With PBE, we obtain for Sr₂HfNbO₆ (P4/mmm) an electronic density of states near the Fermi level (within about 0.2 eV) of 0.217 states/eV per atom. Calculations on WVC₂ (P-6m2) with r2SCAN+SOC yield an electronic density of states near the Fermi level (within about 0.2 eV) of 0.493 states/eV per atom and a mean carrier speed at the Fermi energy of 4.856 10⁵ m/s. Calculations on MgCuBi (F-43m) (with the lattice vectors of MgCuSn) with r2SCAN yield an electronic density of states near the Fermi level (within about 0.2 eV) of 0.130 states/eV per atom. With revTPSS, we obtain for LaPd (Cmcm) an electronic density of states near the Fermi level (within about 0.2 eV) of 0.748 states/eV per atom and a mean carrier speed at the Fermi energy of 4.948 10⁵ m/s. With PBE, we obtain for TiMo₇ (P2/m) an electronic density of states near the Fermi level (within about 0.2 eV) of 0.557 states/eV per atom. With optB88-vdW, we obtain for L12 ScAl3 (Pm-3m) (on the lattice of ScGa3) an electronic density of states near the Fermi level (within about 0.2 eV) of 0.333 states/eV per atom. With LDA, we obtain for Ti₂TaC₂N (P-3m1) (with the lattice vectors of Hf₂TaC₂N) an electronic density of states near the Fermi level (within about 0.2 eV) of 0.390 states/eV per atom. With PBE, we obtain for GeSnC (P3m1) an electronic density of states near the Fermi level (within about 0.2 eV) of 0.396 states/eV per atom. Calculations on D022 NbAl₃ with LDA yield an electronic density of states near the Fermi level (within about 0.2 eV) of 0.161 states/eV per atom and a mean carrier speed at the Fermi energy of 2.964 10⁵ m/s. With r2SCAN, we obtain for NaCl-type ScSb (under 1.5 GPa pressure) an electronic density of states near the Fermi level (within about 0.2 eV) of 0.146 states/eV per atom. Calculations on YB₆ (Pm-3m) (under 10 GPa pressure) with PBE yield an electronic density of states near the Fermi level (within about 0.2 eV) of 0.115 states/eV per atom. Calculations on alpha-Sn ((110) biaxial strain, ε = +0.8%) with r2SCAN+SOC yield an electronic density of states near the Fermi level (within about 0.2 eV) of 0.044 states/eV per atom. With PBEsol, we obtain for TaNb₂CN₂ (P-6m2) an electronic density of states near the Fermi level (within about 0.2 eV) of 0.405 states/eV per atom, a Hill shear modulus of 206.4 GPa, a polycrystalline Young's modulus (Hill) of 511.2 GPa, an elastic stiffness c11 of 587.9 GPa, an elastic stiffness c12 of 207.2 GPa and an elastic stiffness c13 of 132.8 GPa. Calculations on TiW3 (Cmmm) with LDA yield an electronic density of states near the Fermi level (within about 0.2 eV) of 0.777 states/eV per atom and a mean carrier speed at the Fermi energy of 4.711 10⁵ m/s. Calculations on Ta₂NbW₂C₅ (R-3m) with PBE yield an electronic density of states near the Fermi level (within about 0.2 eV) of 0.324 states/eV per atom. Calculations on TaWMo2 (Fm-3m) with PBE+SOC yield an electronic density of states near the Fermi level (within about 0.2 eV) of 0.465 states/eV per atom and a mean carrier speed at the Fermi energy of 6.856 10⁵ m/s.